| crystal | symmetry | system | method | remark | result |
|---|---|---|---|---|---|
| Fe2GaO2(BO3) | Pbam, #55 | - | HSE06 | - | theoretical least direct gap 2.89 eV |
| NbNi9In2 | P4/mmm, #123 | - | r2SCAN with spin–orbit coupling | - | spin magnetisation 0.06 T |
| TbTl3 | Pm-3m | - | r2SCAN | - | plasma frequency 6.40 eV; rms Fermi velocity 9.46 ×10⁵ m/s; resistivity times mean free path 12.2 ×10⁻¹⁶ Ω m² |
| Sc5Co4Pt | P4/mmm, #123 | - | r2SCAN | - | shear modulus 64.2 GPa; Young's modulus 161 GPa; Poisson ratio 0.25; density 6.81 g/cm³; hydrostatic bulk modulus 108 GPa; universal anisotropy index 0.01 |
| trigonal K2GeF6 | - | potassium vacancy (VK), growth conditions giving the lowest defect formation energy | r2SCAN with HSE06 band edges | further charges may be stable | formation energy with Fermi level in mid gap -0.97 eV |
| La2CdO2S2 | P42/nmc, #137 | - | r2SCAN | - | electron density of states mass 0.50 m_e; effective density of conduction states at 300 K 8.8e+18 per cm³; distance to the next conduction band 0.01 eV; hole mass 1.3 m_e; hole density of states mass 2.4 m_e; effective density of valence states at 300 K 9.2e+19 per cm³ |
| cubic antiperovskite Na3OCl | - | (210) facet, top layer NaCl, then Na2O, from the bulk band edges | r2SCAN | - | surface electron affinity 1.71 eV |
| CsGaSe3 | P21/c | N on Se's site, site 4e at 0.05 0.68 0.86, in the growth that favours it most | r2SCAN+rVV10 with HSE06 band edges | - | formation energy with Fermi level at valence band top (charge +1) 3.47 eV; formation energy with Fermi level at valence band top (charge 0) 3.45 eV; formation energy with Fermi level at valence band top (charge -1) 5.07 eV |
| ScZr3Zn4 | P4/mmm, #123 | - | r2SCAN | - | elastic constant (C11) 137 GPa; elastic constant (C12) 87.1 GPa; elastic constant (C13) 90.4 GPa; elastic constant (C33) 136 GPa; elastic constant (C44) 75.3 GPa; elastic constant (C66) 74.3 GPa |
| ZrAg5 | P4/mmm, #123 | - | r2SCAN | - | bulk modulus 102 GPa |
| Zr2RuAu | P4/mmm, #123 | - | r2SCAN | metallic, and in good metals electrons carry most of the heat | bulk over shear modulus 3.84; longitudinal sound speed 4.52 km/s; transverse sound speed 1.99 km/s; mean sound speed 2.24 km/s; Debye temperature 252 K; minimum lattice thermal conductivity 0.67 W/(m K) |
| Sr4GeP4 | P-43n, #218 | - | r2SCAN+rVV10 shifted to the HSE06 gap | - | direct absorption at 589 nm 2.8 per μm; efficiency of an ideal solar cell 0.5 μm thick by direct absorption 20.8 % |
| chalcopyrite AgGaS2 | I-42d | +3% biaxial strain in the (110) plane, other dimensions held | HSE06 | - | lowest optical phonon at the zone centre (negative if imaginary) 40.62 cm⁻¹ |
| LiAcPt2Si2 | P-3m1, #164 | - | r2SCAN | - | interband ε2 (0.5 eV) 24; interband ε2 (0.75 eV) 23; interband ε2 (1 eV) 34; interband ε2 (1.25 eV) 25; interband ε2 (1.5 eV) 12; interband ε2 (2 eV) 13 |
| NaBC4O8 | Cmcm, #63 | - | r2SCAN | - | bulk modulus 23 GPa |
| Zn2GeSiN4 | P21 | - | r2SCAN | - | bulk modulus 200 GPa |